DFT results

crystal; space group; method; result
C8H11CdN9O10; P-1; r²SCAN+rVV10; "energy above the hull (EAH) 397 meV/atom; cohesive energy 4.49 eV atom⁻¹; density 2.39 g/cm^3"
Ac3US7; Cmcm; r²SCAN+rVV10; "energy above the hull (EAH) 70 meV/atom; cohesive energy 5.79 eV atom⁻¹; density 5.97 g/cm^3; ΔH_f (incl. SOC) -2.244 eV atom⁻¹"
CsRbNpF6; P-31c; DFT-r2SCAN; "energy above the hull (EAH) 48 meV/atom; cohesive energy 4.81 eV atom⁻¹; density 4.22 g/cm^3; ΔH_f (incl. SOC) -3.577 eV atom⁻¹"
C20H32CoN10O8; P-1; r²SCAN+rVV10; "energy above the hull (EAH) 274 meV/atom; cohesive energy 4.52 eV atom⁻¹; density 1.56 g/cm^3"